Compound & Space group & Theory & Result \\
\hline
HfSeH2 & R3m & DFT (PBEsol) & volume of the unit cell (hexagonal axes, Z = 3) 138.9 Å³ \\
ZrZnIn & P6$_3$/mmc, hexagonal & HISS & volume of the unit cell 116.2 Å³; number of formula units Z 2 \\
Ba2CuWO6 & I4/m & DFT (PBE) & volume of the unit cell (20 atoms) 278.2 Å³; volume per atom 13.91 Å³ \\
Ce$_4$MoO$_{10}$ & R$\bar{3}$m, rhombohedral & r2SCAN+U & volume of the unit cell (hexagonal axes, Z = 3) 572.4 Å³ \\